At the r2SCAN+U level, LiTiO2 (space group Fddd) shows a magnetic moment of 0.00 μB per formula unit. According to r2SCAN+rVV10, CuAu-ordered InGaSb2 (space group P-4m2) has a magnetic moment per formula unit of 0.00 μB.